First-principles data

| Compound | Symmetry | System | Functional | Remark | Result |
|---|---|---|---|---|---|
| CaNiPd3O8 | R-3m, No. 166 | at 600 K | r2SCAN+U | - | Λ_median of heat-carrying phonons 31 nm; median speed of heat-carrying phonons 3.7 km s⁻¹; median phonon scattering time for heat-carrying modes 7.4 ps |
| CuAlGeS4 | I-4 | Ge on Al's site | r2SCAN with HSE06 band edges | - | unpaired electron number in the q = +1 state 0.00; unpaired electron number in the q = 0 state 1; unpaired electron number in the q = -1 state 0.00 |
| W6AlSi | Pm-3, No. 200 | - | DFT-PBEsol | - | lowest optical phonon frequency at Γ (imaginary shown as negative) 116.8 cm^-1; dimensionless electron–phonon coupling λel-ph 0.530; electronic mean free path ℓ at room temperature 5.751 nm |
| pyrite-type GeN2 | - | N vacancy | r2SCAN with HSE06 band edges | - | FWHM at room temperature of the luminescence from hole capture by a centre of charge -2 0.44 eV |
| BaSbO(BO3) | Pnma, No. 62 | - | DFT (r2SCAN) | - | effective mass of electrons 0.97 m_0 |
| YSeF | P63/mmc | (11-20) surface, 9.9 Å film | HISS | - | E_vac − E_VBM 7.44 eV |
| RuIrPdPt | P4mm, No. 99 | - | DFT (r2SCAN) | - | volume-specific absorption cross-section σ_abs/V of a small sphere in H₂O (400–700 nm) 7.6 μm²/μm³; volume-specific absorption cross-section σ_abs/V of a small sphere in H₂O (700–1350 nm) 1.5 μm²/μm³ |
| Cd2Sn2ZnSe5 | R3m, No. 160 | - | PET-MAD-S 1.6 (machine-learned potential) | without LO-TO splitting | highest-frequency Γ mode without LO–TO splitting 205 cm^-1 |
| EuCO3 | Pnma | - | DFT (r2SCAN) | - | effective mass of electrons 1.10 m_0 |
| interface between amorphous Zn0.7Ti0.3O1.3 and GaN | - | - | dielectric-dependent PBE0 | a learned potential made the glass | calculated forbidden gap width of the dielectric 4.428 eV |
| Ag2GaBTe2Se2 | C2, No. 5 | - | DFT-PBEsol | - | volume 23.9 Å³/atom |
| carbon diselenide (CSe2) | Pa-3, No. 205 | - | rev-vdW-DF2 | - | calculated band-gap energy 2.29 eV |
| phosphorus pentafluoride (PF5) | P6_3/mmc, No. 194 | - | r2SCAN+rVV10 | - | K0 15 GPa |
| LuWO4 | P2/c, No. 13 | at 15 GPa | r2SCAN+SOC | - | D(E) averaged from about 0.4 eV below to about 0.4 eV above EF 0.421 states/eV per atom |
| Li8Mn3Hf4O15 | Cm | - | r2SCAN+U | - | site magnetic moment (max.) 3.93 μ_B; saturation magnetization 0.00 T; energy by which FM order is favored over the best competing order -182 meV per magnetic atom |
| Sr2CoO4 | P1 | - | r2SCAN+U | - | shortest Co–O bond length 1.78 Å; shortest Sr–O bond length 2.46 Å |